DFT results

compound; space group; functional; calculated bandgap [eV]
CaBiO2I; I4mm; HSE06; 3.0
Hf3Ni2Ru3B2; Pbam; r²SCAN; 0.0
CsCoO2; C2/c, no. 15; r2SCAN+U; 1.8
CsCdH3; Pm-3m, no. 221; HSE06; 0.0
RbH2IBr2; Cm, no. 8; HSE06; 5.5
La2MgTiO6; P21/c; HSE06; 4.9
titanium diarsenide; I4/mcm, no. 140; r²SCAN; 0.0
WSTe; R3m, no. 160; GW (G0W0@PBEsol); 0.8